Simulation summary

crystal  space group  method  result
CaGaMg6  Amm2  DFT-r2SCAN  shortest Mg–Ga bond length 3.06 Å; distance between nearest magnesium atoms 3.07 Å; shortest Ca–Ga bond length 3.14 Å
Zr2V3Ru  P63/mmc  DFT-r2SCAN  shortest V–Ru bond length 2.56 Å; shortest Zr–V bond length 2.95 Å
Ce2Rh3Be  R-3m  DFT-r2SCAN  shortest Rh–Be bond length 2.47 Å; shortest Ce–Rh bond length 2.78 Å
Na3CoSc3O8  R-3m  r2SCAN+U  shortest Co–O bond length 1.94 Å; shortest Sc–O bond length 2.09 Å; shortest Na–O bond length 2.39 Å
Cl6Co2NaRb  C2/c  r2SCAN+U+rVV10  shortest Co–Cl bond length 2.25 Å; shortest Na–Cl bond length 2.72 Å; shortest Rb–Cl bond length 3.34 Å
Au4CuSnZn2  R-3m  DFT-r2SCAN  shortest Au–Zn bond length 2.63 Å; shortest Cu–Au bond length 2.71 Å; shortest Au–Sn bond length 2.91 Å
InNiPtTi  F-43m  DFT-r2SCAN  shortest Ni–In bond length 2.72 Å; shortest Ti–Ni bond length 2.72 Å; shortest Ti–Pt bond length 2.72 Å
C3FeY3  Cmcm  DFT-r2SCAN  shortest Fe–C bond length 1.82 Å; shortest Y–C bond length 2.40 Å